Hf6PtZn5 (Immm) by r2SCAN => resistivity–mean free path product along the worst axis 27.1 ×10⁻¹⁶ Ω m²
La2Au (Pnma) by r2SCAN => resistivity–mean free path product along the worst axis 37.8 ×10⁻¹⁶ Ω m²